DFT results

| compound | space group | method | result |
|---|---|---|---|
| Ni3Si | Pm-3m | DFT (PBE) | unit-cell volume 43.16 Å³; number of atoms in the cell 4; volume per atom 10.79 Å³ |
| Ge9Si7 | P3m1 | DFT (PBEsol) | cell volume 342.9 Å³; number of formula units Z 1 |
| RbMo3Se3 | P6_3/m | DFT (r2SCAN) | conventional cell volume 345.9 Å³; number of formula units Z 2 |
| Pb3SiO | Pm-3m | MACE-MPA-0 (machine-learned potential) | cell volume 124.5 Å³; number of formula units Z 1 |
| Ag3Al4 | I4/mmm | PET-OMAD-S (machine-learned potential) | unit cell volume (Z = 2) 227.5 Å³; volume per atom 16.25 Å³ |
| purple plague (AuAl2) | Fm-3m | DFT (PBEsol) | volume of the unit cell 216.2 Å³; number of formula units Z 4 |
| W2Mo4CoRu3 | Amm2 | DFT (r2SCAN) | unit cell volume (Z = 2) 297.8 Å³ |
| Ge2SbTe4 | C2/m | DFT (PBEsol) | cell volume 412.4 Å³; number of formula units Z 2 |
| Dy3Os6Ni2B6 | Fmmm | DFT (PBE) | unit cell volume 899.0 Å³; number of formula units Z 4 |
| MgGeAs2 | I-42d | DFT (r2SCAN) | cell volume V 394.2 Å³; number of atoms in the cell 16 |
| CoSnO4 | Cmcm | r2SCAN+U+rVV10 | conventional cell volume 303.8 Å³; number of formula units Z 4 |
| TaNi3 | I4/mmm | DFT (PBE) | conventional cell volume 198.9 Å³; number of formula units Z 4; volume per atom 12.43 Å³ |